First-principles data

formula	space group	theory	result
NaBi₂MnO₆	R3	r2SCAN+U	energy above hull 57 meV/atom; density 7.57 g/cm³; formation energy with spin-orbit coupling -1.437 eV/atom
FrNaHgTe2	Cmme	r2SCAN+rVV10	energy above hull 0.0 meV/atom; density 5.91 g/cm³; formation energy with spin-orbit coupling -0.849 eV/atom
NaAcP₂S₆	P1̄	r²SCAN	energy above hull 0.0 meV/atom; cohesive energy 4.06 eV/atom; density 3.30 g/cm³; formation energy with spin-orbit coupling -1.152 eV/atom
C₈H₁₂O₄	P1̄	r2SCAN+rVV10	energy above hull 156 meV/atom; cohesive energy 4.64 eV/atom; density 1.47 g/cm³